rubidium carbonate (Rb$_{2}$CO$_{3}$) in P2$_{1}$/c by DFT-LDA → unit cell volume 391.0 Å³, number of formula units Z 4, volume per atom 16.29 Å³
monoclinic indium monoselenide by PBE+D3(BJ) → unit cell volume 207.3 Å³, number of atoms in the cell 8, volume per atom 25.91 Å³
Tl$_{2}$CaNiF$_{6}$ (thallium calcium nickel fluoride) in Fm-3m by r2SCAN+U → cell volume (40 atoms) 616.0 Å³
YAgZn$_{10}$ intermetallic in Pmmm by r2SCAN meta-GGA → unit cell volume (12 atoms) 194.0 Å³
TiMnIrSn intermetallic in F-43m by DFT-LDA → cell volume V (Z = 4) 227.9 Å³
BiGa2O5 in P21/c by r2SCAN+rVV10 → cell volume 717.4 Å³, number of formula units Z 8
Ag2ZrTe3 in P21/m by r2SCAN+rVV10 → cell volume (Z = 2) 343.2 Å³
BaAl$_{2}$ZrO$_{6}$ (barium aluminum zirconium oxide) in R32 by DFT (PBEsol) → unit cell volume (hexagonal axes) 325.0 Å³, number of atoms in the cell 30, volume per atom 10.83 Å³